DFT results

## La₂Pb₅Sn₃ in Cmmm, no. 65
r2SCAN meta-GGA results
volume of the unit cell (20 atoms): 606.2 Å³
volume per atom: 30.31 Å³

## MgCdSeTe in I2₁2₁2₁, no. 24
DFT-LDA results
volume of the unit cell: 467.6 Å³
number of formula units Z: 4

## Mg₂AgInSe₄ in Cm, no. 8
r2SCAN+rVV10 results
volume of the unit cell: 427.6 Å³
number of formula units Z: 2

## VCu2 in Immm
BEEF-vdW results
volume of the unit cell: 75.37 Å³
number of atoms in the cell: 6

## Mg2ZnCdCl8 in P-1
MACE-MPA-0+D3(BJ) (machine-learned potential) results
volume of the unit cell: 268.3 Å³
number of formula units Z: 1

## LiScHf₂O₆ in R3, no. 146
HSE06 hybrid DFT results
volume of the unit cell (hexagonal axes): 350.9 Å³
number of atoms in the cell: 30
volume per atom: 11.70 Å³

## Y4TiSb5 in P-3m1
r2SCAN+rVV10 results
volume of the unit cell: 1958 Å³
number of atoms in the cell: 70
volume per atom: 27.97 Å³

## RuPt in Pmma
BEEF-vdW results
volume of the unit cell (Z = 2): 59.62 Å³

## ordered CoGe₀.₂₅Si₀.₇₅ in R3, no. 146
MACE-MPA-0 (machine-learned potential) results
volume of the unit cell (hexagonal axes): 267.2 Å³
number of atoms in the cell: 24

## ErCr4Al8 in I4/mmm
r2SCAN meta-GGA results
volume of the unit cell: 418.1 Å³
number of atoms in the cell: 26

## ZrNb2Si2 in P4/mbm
PET-OMAD-S (machine-learned potential) results
volume of the unit cell (Z = 2): 163.7 Å³
volume per atom: 16.37 Å³

## NaB₃O₅ in P2₁/c, no. 14
vdW-DF2 results
volume of the unit cell: 1239 Å³
number of atoms in the cell: 108

## V2CP MAX phase in P63/mmc
HSE06 hybrid DFT results
volume of the unit cell: 85.79 Å³
number of formula units Z: 2
volume per atom: 10.72 Å³

## ScC₃N₅ in P1̄, no. 2
r2SCAN+rVV10 results
volume of the unit cell (72 atoms): 1043 Å³

## VPd₃Cu₂ in P4/mmm, no. 123
DFT (PBEsol) results
volume of the unit cell: 79.35 Å³
number of atoms in the cell: 6

## Mg₆LaTi in P4/mmm, no. 123
DFT-LDA results
remark: not the ground state; doubtful
volume of the unit cell: 176.8 Å³
number of formula units Z: 1
volume per atom: 22.10 Å³

## NaInTe₂ in P4̄m2, no. 115
HSE06 hybrid DFT results
volume of the unit cell: 153.2 Å³
number of atoms in the cell: 4

## Ni3O2(BO3) in P2/m
r2SCAN+U results
volume of the unit cell (18 atoms): 164.2 Å³

## Y₂TaN₃O in Immm, no. 71
SevenNet-0 (machine-learned potential) results
volume of the unit cell: 192.7 Å³
number of formula units Z: 2

## La₂Mg₁₂O₁₅ in P4̄m2, no. 115
r2SCAN+U results
volume of the unit cell (Z = 1): 323.4 Å³

## Na₃YO₃ in Pm3̄m, no. 221
DFT-LDA results
volume of the unit cell (7 atoms): 95.72 Å³

## fluorite-type AuIn₂
DFT-LDA results
volume of the unit cell: 272.2 Å³
number of formula units Z: 4

## CsLuHf₂O₆ in Pmm2, no. 25
MACE-MPA-0 (machine-learned potential) results
volume of the unit cell (10 atoms): 153.9 Å³
volume per atom: 15.39 Å³

## B31 NiSi
optB88-vdW results
volume of the unit cell (Z = 4): 99.04 Å³